Computed values

Formula & Symmetry & System & Functional & Band gap used in the calculation (HSE06 with spin-orbit coupling) [eV] \\
\hline
LiGa6Si & R-3m & temperature: 900, bands: hse06, carriers: holes, doping: 19 & r²SCAN's bands fitted to HSE06's (with spin-orbit coupling) & 0.52 \\
Cs$_2$NaSn$_3$Sb$_3$ & P3m1 & temperature: 600, bands: hse06, carriers: electrons, doping: 19 & r²SCAN's bands fitted to HSE06's (with spin-orbit coupling) & 0.49 \\
Al2SiTe & I-42d & - & r²SCAN's bands fitted to HSE06's (with spin-orbit coupling) & 1.45 \\
W7MoTe16 & P-6m2 & temperature: 900, bands: hse06, carriers: electrons, doping: 19 & r²SCAN's bands fitted to HSE06's (with spin-orbit coupling) & 1.07 \\